{"formula": "AgAs2Br", "sg": "P3m1", "xc": "r²SCAN+rVV10", "layer spacing in the crystal [Å]": 8.13, "shortest contact between layers [Å]": 3.43}
{"formula": "C7H4AgBrO3", "sg": "P21/c", "xc": "r²SCAN+rVV10", "layer spacing in the crystal [Å]": 6.22, "shortest contact between layers [Å]": 2.07}